First-principles data

HSE06 hybrid DFT gives AuIrMoV [Pmmm] (on the lattice of VMoIrRh) a theoretical bandgap of 0.00 eV.

r2SCAN meta-GGA predicts that aluminum antimonate [Cmmm] has a splitting of the top two valence bands of 0.60 eV.

HSE06 hybrid DFT gives Al₄CdAs₄S [Cm] a theoretical direct gap Eg^dir of 1.06 eV.

r2SCAN+rVV10 gives C₁₃H₁₀Br₂FNO [P-1] a second-order elastic constant C44 of 2.4 GPa, a second-order elastic constant C55 of 2.9 GPa, a second-order elastic constant C66 of 5.8 GPa, a second-order elastic constant C14 of 0.1 GPa, a second-order elastic constant C15 of 0.9 GPa and a second-order elastic constant C16 of -0.5 GPa.

r2SCAN+rVV10 predicts that C₈H₁₆N₂O₄ [P2₁] has an enthalpy of formation of -0.44 eV atom⁻¹.

DFT (PBEsol) predicts that BiEr₂Se [R-3m] has a theoretical bandgap of 0.00 eV.

r2SCAN shifted to the HSE06 gap predicts that Ra2MgMoO6 [Fm-3m] has a long-wavelength refractive index of 2.21, a high-frequency relative permittivity of 4.87, a real refractive index (589 nm) of 2.30, an Abbe no. of 17, an energy at which direct absorption first reaches 1 per micrometre of 3.78 eV and a theoretical absorption threshold measured from the band-gap energy of 0.28 eV.

r2SCAN meta-GGA predicts that GaMg₂Sr [Cmcm] has a width of the hyperbolic region of 0.00 eV and a ⟨ε2^inter⟩ (800–2500 nm) of 23.

r2SCAN meta-GGA predicts that Ta12Sn3As [Pmmm] has a DOS at EF with SOC of 1.02 per eV per atom.

r2SCAN meta-GGA predicts that GaPdNaO₄ [Imma] has a mh* along b of 1.9 m₀, an effective hole mass along the crystallographic c axis of 4.2 m₀ and an a-axis hole effective mass of 5.0 m₀.

r2SCAN meta-GGA gives Sr(BrO₃)₂·H₂O [C2/c] a high-frequency relative permittivity of 2.92, a lattice contribution to the permittivity ε_latt of 5.84, an index of refraction of 1.71, a birefringence δ of 0.102, an optical reflectivity at photon energies below Eg of 0.069 and an electronic contribution to the polarizability of 14.7 Å³ per formula unit.

r2SCAN+rVV10 predicts that C6H4Cl2N2O [C2/c] has an E_hull of 250 meV/atom, a cohesive energy (E_coh) of 4.91 eV atom⁻¹ and a crystal density of 1.85 g cm⁻³.